DFT results

r2SCAN + SOC run on RuAsP (Pmn21, #31) (remark: The undoped crystal's own electrons and holes change the coefficient by 10 μV/K or more up to 10¹⁹ per cm³ at 600 K and up to 10²⁰ at 900 K, and the second set's often at heavier doping and lower temperature too. Those values hang on the gap, and on giving electrons and holes the same relaxation time. r2SCAN usually makes a gap too narrow. HSE06 gives these bands a gap of 0.95 eV) finished: 300 K thermoelectric power (TEP) without doping = -78 μV K⁻¹, 600 K thermoelectric power (TEP) without doping = -16 μV K⁻¹, 900 K thermoelectric power (TEP) without doping = -11 μV K⁻¹
r²SCAN run on ordered ScPtGa0.5Al1.5 (Cm, #8) finished: modulus of elasticity in shear = 63.5 GPa, Young's modulus = 163 GPa, Poisson coefficient = 0.28, density = 7.63 g cm⁻³, modulus of hydrostatic compression = 124 GPa, elastic anisotropy index Aᵁ = 0.61
r²SCAN run on thallium uranium oxide (Tl2UO4) (I4/mmm, #139) finished: conduction-band density-of-states effective mass = 20 m_0, effective density of states in the conduction band at 300 K = 2.2e+21 cm⁻³, ΔE to next CB = 0.09 eV, hole effective mass mh* = 0.64 m_0, density of states effective mass of holes = 0.85 m_0, effective density of states in the valence band at 300 K = 2e+19 cm⁻³
r²SCAN run on PuSbO5 (C2/c, #15) finished: magnetic moment per atom = 0.00 μ_B/atom
HSE run on C8H16FeN4Na2O4S2 (P21/c) finished: calculated smallest valence-to-conduction band separation at the same k-point = 5.22 eV, calculated Eg (with SOC) = 5.22 eV
r²SCAN run on Ir3Ge7-type Mo3Sb7 finished: electronic density of states near the Fermi level (within about 0.4 eV) = 0.816 states/eV per atom
r²SCAN run on NiGe2O6 (Pnma, #62), (001) slab, NM calculation finished: surface ionisation energy = 7.96 eV
HSE run on cesium copper iridium fluoride (Cs2Cu3IrF12) (R-3m, #166) finished: size of the largest magnetic moment inside any copper atomic sphere = 0.82 μB, size of the largest magnetic moment inside any iridium atomic sphere = 0.54 μB
r2SCAN+rVV10 run on CuInUSe3 (Cmcm) finished: EFG Vzz (Cu) = -0.43 ×10²¹ V/m², ηQ(Cu) = 0.50, modulus of the copper nuclear quadrupole coupling e²Qq/h = 2.28 MHz, Cu NQR frequency ν_NQR (highest line) = 1.19 MHz, EFG Vzz (In) = 1.37 ×10²¹ V/m², ηQ(In) = 0.48
Boltzmann equation in PET-OMat, on a structure that the potential relaxed and DFT didn't run on nickel oxide (Ni8O9) (R-3m, #166), temperature: 300 finished: ratio of coherences' conductivity κC to total lattice thermal conductivity at 300 K (Boltzmann equation, machine-learned force field) = 5.34 %, four-phonon scattering fraction for heat-carrying phonons at 300 K (BTE, MLIP) = 7.6 %, phonon mean free path at 50% cumulative lattice thermal conductivity at 300 K (BTE, machine-learning potential) = 56.2 nm, κ_lat (a axis, 300 K, MLIP-BTE) = 18.41 W/(m K), b-axis lattice thermal conductivity at 300 K (machine-learned interatomic potential, phonon BTE) = 18.41 W/(m K), κph ∥ c (300 K, BTE, ML potential) = 18.27 W/(m K)
r²SCAN run on BaZrSiO5 (C2/c), neutral Zr vacancy, 32-atom cell finished: net spin magnetization integrated over the cell = 4 μB, maximum local spin moment = 1.228 μB
r2SCAN shifted to the HSE06 gap run on thallium iron sulfide (Tl3Fe2S4) (Pnma, #62) finished: refractive index at 589 nm for light polarized along a = 3.04, refractive index n along [010] at λ = 589 nm = 3.47, real part of the refractive index for E ∥ c at 589 nm = 3.10